Calculated properties

Cd3 Li1 Rb1 S4 (Cm, No. 8) was studied in r²SCAN, where its unit cell volume equals 446.6 Å³, its number of atoms in the cell equals 18 and its volume per atom equals 24.81 Å³.
Cu2 S1 (Pn-3m, No. 224) was studied in GGA-PBEsol, where its unit cell volume (6 atoms) equals 115.9 Å³.
Within r²SCAN, H1 K2 Nb1 O4 (Cm, No. 8) is found to have a unit cell volume (Z = 2) of 216.0 Å³.
Within EAM (force field), Co1 Fe1 Pt2 (Cmmm, No. 65) is found to have a unit cell volume (Z = 2) of 102.7 Å³ and a volume per atom of 12.83 Å³.
Within GGA-PBEsol, Ca1 O3 Ti1 (P4mm, No. 99) is found to have a unit cell volume of 58.26 Å³, a number of formula units Z of 1 and a volume per atom of 11.65 Å³.
Al1 Li1 S2 (I-42d, No. 122) was studied in r²SCAN, where its unit cell volume equals 316.8 Å³, its number of atoms in the cell equals 16 and its volume per atom equals 19.80 Å³.
Within GGA-PBEsol, Ga3 N1 P2 (Imm2, No. 44) is found to have a unit cell volume (Z = 2) of 201.3 Å³.
Within r²SCAN+rVV10, BaAg2C4 (P4/mmm) is found to have a unit cell volume of 177.7 Å³, a number of atoms in the cell of 7 and a volume per atom of 25.38 Å³.
Al3 Be3 C9 Sc2 Si3 Y1 (P63, No. 173) was studied in r²SCAN, where its unit cell volume (Z = 2) equals 448.6 Å³ and its volume per atom equals 10.68 Å³.
Within SevenNet-0 (machine-learned potential), BaTi3O6 (P4/mmm) is found to have a unit cell volume of 121.1 Å³ and a number of atoms in the cell of 10.
C5 Ta2 Ti1 V2 (I4/mmm, No. 139) was studied in SevenNet-l3i5 (machine-learned potential), where its unit cell volume equals 206.0 Å³, its number of formula units Z equals 2 and its volume per atom equals 10.30 Å³.
Li2 Ti1 Zr1 (Imma, No. 74) was studied in GGA-PBE, where its unit cell volume (16 atoms) equals 321.4 Å³.
Within GGA-PBEsol, Cu3 O8 V2 (P-1, No. 2) (remark: doubtful: it relaxed to a cell whose proportions differ from the given one's by over 8%) is found to have a unit cell volume of 152.3 Å³, a number of atoms in the cell of 13 and a volume per atom of 11.72 Å³.
cubic SrF2 was studied in revPBE, where its unit cell volume (Z = 4) equals 209.5 Å³.
Ir1 La1 Sc1 (P4/nmm, No. 129) was studied in r²SCAN+rVV10, where its unit cell volume (6 atoms) equals 141.0 Å³ and its volume per atom equals 23.50 Å³.
Within r²SCAN, Co2 Ga1 Ni1 Y4 (Pmm2, No. 25) is found to have a unit cell volume of 166.5 Å³, a number of formula units Z of 1 and a volume per atom of 20.81 Å³.